{"compound": "CaLa2Ga3", "space_group": "P4/mmm", "method": "BEEF-vdW", "enthalpy of formation [eV per atom]": -0.53}
{"compound": "Ba4NpSe6", "space_group": "R-3c", "method": "r2SCAN+rVV10", "average atomic basin volume of barium from Bader analysis [Å³]": 28.4, "average atomic basin volume of neptunium from Bader analysis [Å³]": 19.8, "average atomic basin volume of selenium from Bader analysis [Å³]": 38.0}
{"compound": "SbOCl", "space_group": "C2/m", "experiment": "Sb2O2Cl2 (P21/c): formation enthalpy = -179.6 kcal/mol; SbOCl (P21/c): density = 4.31 g/cm³ (directly measured density)", "method": "r2SCAN+rVV10", "energy above hull (E_hull) [meV atom⁻¹]": 53, "cohesive energy (E_coh) [eV per atom]": 3.60, "volumetric mass density [g cm⁻³]": 3.97, "formation energy per atom including spin-orbit coupling [eV per atom]": -1.274}
{"compound": "HfTi2PtN", "space_group": "P4/mmm", "method": "r²SCAN", "Fermi-level DOS projected onto Hf 5d orbitals (per eV per Hf atom)": 0.34, "Fermi-level DOS projected onto Ti 3d orbitals (per eV per Ti atom)": 0.89, "Fermi-level DOS projected onto Pt 5d orbitals (per eV per Pt atom)": 0.21, "Fermi-level DOS projected onto N 2p orbitals (per eV per N atom)": 0.033}
{"compound": "Sb₂SeTe₂", "space_group": "No. 10", "system": "2D form, 3 monolayers", "method": "HSE06+D3", "cleaving energy [J m-2]": 0.26}
{"compound": "AlS", "space_group": "No. 166", "method": "HSE", "theoretical band gap Eg [eV]": 2.07}
{"compound": "La₈PTe₄S₃", "space_group": "No. 166", "system": "V_{Te}⁰ center, 3b site (0, 0, 0.5), under Te-rich conditions", "method": "r2SCAN+rVV10", "formation energy E_f [eV]": 4.36}
{"compound": "Cs₄Rb₂O", "space_group": "No. 11", "method": "r²SCAN", "enthalpy of formation [eV per atom]": -0.48}
{"compound": "Ruddlesden-Popper Sr₃Cr₂O₇", "method": "r2SCAN+U", "B0 [GPa]": 149}
{"compound": "BaPd₂SnS₄", "space_group": "No. 5", "system": "119Sn Mössbauer resonance", "method": "r²SCAN", "Sn IS vs. CaSnO₃ or SnO₂ [mm/s]": 1.49, "quadrupole splitting (QS) at the Sn site [mm/s]": -1.01, "principal EFG component Vzz at the Sn site [×10²¹ V/m²]": 10.9, "tin electric field gradient (EFG) asymmetry parameter": 0.87}
{"compound": "CmSbSe", "space_group": "No. 129", "method": "r2SCAN+rVV10", "formation energy per atom including spin-orbit coupling [eV per atom]": -1.476, "electronic density of states N(EF) with SO coupling [per eV per atom]": 0.014}
{"compound": "Mg₂SiTe₄", "space_group": "No. 82", "method": "r²SCAN", "average volume per atom [A^3/atom]": 32.9}
{"compound": "(11-1) Be₂Ge₂AsP₃ surface", "space_group": "No. 5", "system": "terminated by As over BeGe, from the bulk band edges", "method": "HSE", "surface ionization potential (IP) [eV]": 5.55}
{"compound": "La5Sn3Br", "space_group": "P63/mcm", "method": "r²SCAN", "remark": "without LO-TO splitting", "highest Γ-point phonon frequency [cm⁻¹]": 162}
{"compound": "Mg₃₀MnNbO₃₂", "space_group": "No. 123", "method": "r2SCAN+U shifted to the HSE06 gap", "theoretical absorption onset energy minus bandgap [eV]": 1.10, "photon energy hν at the 10 per micron onset of direct absorption [eV]": 6.51, "α at 589 nm (direct transitions only) [per μm]": 0.00, "theoretical maximum power conversion efficiency of a 0.5 μm thick solar cell from direct absorption [%]": 0.6}
{"compound": "Sc₆PtBi₂", "space_group": "No. 189", "method": "r²SCAN", "B0 [GPa]": 76}